Calculated properties

| Formula | Space group | Method | Result |
|---|---|---|---|
| hexagonal Ca₃ZnAl₃Si₂ | P-62m, hexagonal | r2SCAN | ⟨q_Bader⟩(Ca) 1.32 e; ⟨q_Bader⟩(Zn) -1.25 e; ⟨q_Bader⟩(Al) 0.55 e; ⟨q_Bader⟩(Si) -2.17 e |
| tetragonal AcAu₃Si | I4mm, tetragonal | r2SCAN | ⟨q_Bader⟩(Ac) 1.90 e; ⟨q_Bader⟩(Au) -0.86 e; ⟨q_Bader⟩(Si) 0.67 e |
| orthorhombic RbKPtS₂ | Imm2, orthorhombic | r²SCAN+rVV10 | ⟨q_Bader⟩(Rb) 0.78 e; ⟨q_Bader⟩(K) 0.80 e; ⟨q_Bader⟩(Pt) 0.06 e; ⟨q_Bader⟩(S) -0.82 e |
| tetragonal Li₂Mg₂NiRhIn₂ | P-4m2, tetragonal | r2SCAN | ⟨q_Bader⟩(Li) 0.84 e; ⟨q_Bader⟩(Mg) 1.50 e; ⟨q_Bader⟩(Ni) -1.42 e; ⟨q_Bader⟩(Rh) -2.07 e; ⟨q_Bader⟩(In) -0.60 e |